DFT results

[r2SCAN+rVV10] Ho6MnTe2 in No. 189 (remark: 4f levels left out): calculated band gap = 0.00 eV
[HISS] La3STe2 in No. 164: lowest zone-centre optic mode frequency (negative when imaginary) = 77.28 cm⁻¹